Calculated properties

| formula | symmetry | system | theory | result |
|---|---|---|---|---|
| dimanganese boride | I4/mcm, No. 140 | +1.5% biaxial strain in the (001) plane | r²SCAN | mean density of states in a window of roughly ±0.2 eV centred on E_F 0.768 states/eV per atom; strain energy per atom 7.205 meV per atom; ⟨σ_∥⟩ (tension positive) 9.237 GPa |
| La2Rh2Ag | P2/m | -2.4% biaxial strain in the (001) plane | HSE06 | mean density of states in a window of roughly ±0.2 eV centred on E_F 0.461 states/eV per atom |
| gold(II) fluoride | Cmce, No. 64 | - | rVV10 | mean density of states in a window of roughly ±0.2 eV centred on E_F 0.532 states/eV per atom |
| RuNi₂Al₃ | P3̄m1, No. 164 | - | PBEsol | mean density of states in a window of roughly ±0.2 eV centred on E_F 0.518 states/eV per atom; elastic constant C11 314.2 GPa; elastic constant C12 138.1 GPa; elastic constant C13 104.5 GPa; elastic constant C33 357.2 GPa; elastic constant C44 31.31 GPa |
| NbMo₂Al₈ | C2/m, No. 12 | (100) slab, 9.1 Å film | HSE12s | mean density of states in a window of roughly ±0.2 eV centred on E_F 0.372 states/eV per atom |
| Ni₂Al₃ | I4/mmm, No. 139 | - | PBEsol | mean density of states in a window of roughly ±0.2 eV centred on E_F 0.267 states/eV per atom |
| Ti4Fe | I4/m | at 3 GPa | r²SCAN | mean density of states in a window of roughly ±0.2 eV centred on E_F 1.186 states/eV per atom |
| TiMoSSe₃ | P3m1, No. 156 | +1.6% biaxial strain in the (0001) plane, other dimensions held | HSE06+D3(BJ) | mean density of states in a window of roughly ±0.2 eV centred on E_F 0.174 states/eV per atom; strain energy per atom 7.100 meV per atom; ⟨σ_∥⟩ (tension positive) 3.598 GPa |